Simulation summary

compound & symmetry & case & theory & remark & result \\
\hline
Sc3ZrZn8 & P3m1 & - & DFT-r2SCAN & - & average QTAIM charge of Sc 1.43 e; average QTAIM charge of Zr 1.04 e; average QTAIM charge of Zn -0.67 e \\
monoclinic Hg2 P2 Se6 & No. 15 & iodine incorporated on the selenium sublattice (I_Se), Wyckoff position 8f (0.21, 0.11, 0.16), at the chemical potential limit most favorable to the defect & r2SCAN+rVV10 with HSE06 band edges & further charges may be stable & formation energy (E_F = E_g/2) 1.37 eV \\
tetragonal ordered Sn₀.₅Si₀.₅As & No. 122 & - & DFT (LDA) & - & D(E) averaged from about 0.2 eV below to about 0.2 eV above E_F 0.141 states/eV per atom \\
monoclinic Ni-Pd-Al compound Ni₇PdAl₄ & No. 6 & - & r2SCAN+rVV10 & - & ΔH_f -0.51 eV atom⁻¹ \\
triclinic RbCoNpN₃ (rubidium cobalt neptunium nitride) & No. 2 & - & DFT-r2SCAN & - & unsigned on-site spin magnetic moment (Co, w/ SOC) 1.27 μB; unsigned on-site spin magnetic moment (Np, w/ SOC) 1.32 μB \\
trigonal Ga1 H1 P1 Rb1 & No. 156 & - & DFT-r2SCAN & - & single-crystal elastic constant C11 99.9 GPa; single-crystal elastic constant C12 25.5 GPa; single-crystal elastic constant C13 20.8 GPa; single-crystal elastic constant C33 48.2 GPa; single-crystal elastic constant C44 26.0 GPa; single-crystal elastic constant C14 -15.1 GPa \\
monoclinic Ta₂NbTe₄ (tantalum niobium telluride) & No. 6 & - & DFT-r2SCAN & - & avg. distance from Nb to its 8 NNs 2.888 Å; avg. distance from Ta to its 8 NNs 2.882 Å \\
hexagonal La-Ag-Pb compound LaAgPb & No. 186 & - & r2SCAN with spin–orbit coupling & The undoped crystal's own electrons and holes change the coefficient by 10 μV/K or more up to 10²⁰ per cm³ at 300 K, up to 10²⁰ at 600 K and up to 10²⁰ at 900 K, and the second set's often at heavier doping and lower temperature too. Those values, of which some even have their sign reversed, hang on the overlap, and on giving electrons and holes the same relaxation time. r2SCAN can close a real gap & thermopower of the undoped material at 300 K assuming DOS-proportional scattering 93 μV/K; thermopower of the undoped material at 600 K assuming DOS-proportional scattering 45 μV/K; thermopower of the undoped material at 900 K assuming DOS-proportional scattering 20 μV/K \\